DFT results

Within r2SCAN meta-GGA, TiAl3-type TaPd₃ is found to have a main component V_zz of the EFG tensor at Ta of -7.19 ×10²¹ V/m², an EFG asymmetry parameter η at the Ta site of 0.00, a Ta NQCC (absolute value) of 551 MHz and a highest-frequency Ta NQR line of 118 MHz.

Within DFT (PBEsol), Sn₂Ge₃SSe₄ in R3m, #160 is found to have a minimum optical phonon frequency ω_min at the Γ point (imaginary modes negative) of 41.73 cm⁻¹.

CeGa in Cmcm, #63 was studied in r2SCAN meta-GGA, where its width of the hyperbolic frequency range equals 0.00 eV and its average imaginary part of the interband relative permittivity (800–2500 nm) equals 29.

Within PBEsol + spin-orbit coupling, 1T-NiTe₂ is found to have a TCR at 300 K of 0.35 % per K, an electrical resistivity at 77 K of 3.6 μΩ cm, an electrical resistivity ρ at 300 K of a 8 nm wire oriented along the most favourable of the three axes of 34 μΩ cm, a current-weighted average electron MFP ⟨ℓ⟩ at 300 K of 7.7 nm, a Drude lifetime τ_D at T = 300 K of 10 fs and a Wiedemann–Franz electronic thermal conductivity at 300 K of 39 W/mK.

Within r²SCAN+rVV10 with HSE06 band edges, a film of ferroelectric orthorhombic HfO₂(110) on cubic CdS(110) is found to have a ΔE_v (HfO₂ relative to CdS) of -1.39 eV and a ΔE_c (HfO₂ relative to CdS) of 2.54 eV.

CaYSi₂ in Pmma, #51 was studied in r2SCAN meta-GGA, where its magnetization M equals 0.00 μB per atom.

Within r2SCAN meta-GGA, CsAlS₂ in C2/c, #15 (uniaxial strain ∥ [010]: +1.6%) is found to have a cell length a of 7.490 angstrom, a unit-cell parameter b of 12.60 angstrom, a unit cell dimension c of 5.787 angstrom, a mass density of 2.946 g/cc, an average nearest-neighbor distance of 2.619 angstrom and a minimum first-shell coordination distance d_min of Cs of 3.708 angstrom.

Within HSE06 hybrid DFT, Cd₆S₅Te in R3, #146 (at p = 4.5 GPa) is found to have a volumetric strain of -6.844 %.

V vacancy in brannerite-type ZnV2O6 in C2/m was studied in r²SCAN with HSE06 band edges (remark: further charges may be stable), where its E(1+/0) - E_VBM equals 1.22 eV, its E_CBM - E(1+/0) equals 2.59 eV, its E(0/1-) - E_VBM equals 1.47 eV, its E_CBM - E(0/1-) equals 2.35 eV, its E(1-/5-) - E_VBM equals 2.46 eV and its E_CBM - E(1-/5-) equals 1.36 eV.

Within r²SCAN with HSE06 band edges, a N vacancy in β-Ca₃Al₂N₄ (crystallographic site 8f, atomic coordinates (0.16, 0.07, 0.58)) (remark: further charges may be stable) is found to have an E(3+/2+) - E_VBM of 0.49 eV, an E_CBM - E(3+/2+) of 3.26 eV, an E(2+/1+) - E_VBM of 1.15 eV and an E_CBM - E(2+/1+) of 2.60 eV.

Within r²SCAN+rVV10, Cs5BiNbO3 in Cmc21 is found to have a ΔE_f of -1.58 eV atom⁻¹.

Sr₆AgPt in P3̄, #147 was studied in r2SCAN meta-GGA, where its average DOS within approximately ±0.4 eV of the Fermi level equals 0.760 states/eV per atom and its ΔE vs. R3̄ order equals 9.431 meV per atom.

Within PBE0, the complex formed by Al at the Si position and Zr at the Si position in quartz (SiO₂) in P3₂21, #154 (remark: the host may rearrange around Al_Si–Zr_Si(+1)) is found to have an E(1+/0) - E_VBM of 0.57 eV.

Within r2SCAN meta-GGA, Nb6Mn6BeSi3As2 in P-6 is found to have a magnetization M of 0.00 μB per atom.

Cr₃TiN₄ in Pm3̄m, #221 was studied in r2SCAN meta-GGA, where its magnetization M equals 0.34 μB per atom.

Within HSE06 + spin-orbit coupling, free holes in InGa₂Sb₃ in Cc, #9 is found to have a max. power factor/τ (Seebeck magnitude ≥ 100 μV/K, T = 900 K) of 24 ×10¹⁰ W/(m K² s).

Within r2SCAN meta-GGA, Y₆As₃PS₂ in C2/m, #12 is found to have an elastic constant C11 of 197 GPa, an elastic constant C12 of 31.3 GPa, an elastic constant C13 of 34.0 GPa, an elastic constant C22 of 165 GPa, an elastic constant C23 of 68.9 GPa and an elastic constant C33 of 159 GPa.

L12 Ni₃Ge in Pm3̄m, #221 was studied in r2SCAN meta-GGA, where its main component V_zz of the EFG tensor at Ni equals -5.02 ×10²¹ V/m², its EFG asymmetry parameter η at the Ni site equals 0.00, its Ni NQCC (absolute value) equals 19.7 MHz, its highest-frequency Ni NQR line equals 9.83 MHz and its main component V_zz of the EFG tensor at Ge equals 0.00 ×10²¹ V/m².

Within r2SCAN meta-GGA, SrNiAs in P6₃/mmc, #194 is found to have a ρλ along the worst axis of 162 ×10⁻¹⁶ Ω m² and a spin polarization P of the electric current of -10 %.

Nd₂Cu₂Cd in Cmmm, #65 was studied in r2SCAN meta-GGA, where its average partial charge on neodymium by Bader partitioning equals 1.34 e, its average partial charge on copper by Bader partitioning equals -0.88 e and its average partial charge on cadmium by Bader partitioning equals -0.92 e.

Within r2SCAN meta-GGA, BiMgS₂Cl in C2/m, #12 is found to have a main component V_zz of the EFG tensor at Bi of -31.5 ×10²¹ V/m², an EFG asymmetry parameter η at the Bi site of 0.21, a Bi NQCC (absolute value) of 321 MHz, a highest-frequency Bi NQR line of 53.3 MHz, a main component V_zz of the EFG tensor at Cl of -4.95 ×10²¹ V/m² and an EFG asymmetry parameter η at the Cl site of 0.64.

Within HSE06 hybrid DFT, MgBeMn₂Te₄ in R3m, #160 (remark: not the ground state) is found to have a cell volume per atom of 30.4 A^3/atom.

Within r2SCAN meta-GGA, InAl₂NAs₂ in P3m1, #156 is found to have a R at 589 nm of 26.30 %, a n(589 nm) of 3.075, a k (589 nm) of 0.290, a n(193 nm) of 1.766 and a k (193 nm) of 2.247.

Within r²SCAN+rVV10, CsNdS₂ in R3̄m, #166 is found to have a rigidity modulus of 25.7 GPa, a Young modulus of 64.6 GPa, a Poisson's ratio of 0.26, a mass density of 4.59 g/cc, a hydrostatic bulk modulus of 44.1 GPa and a universal anisotropy factor A_U of 0.65.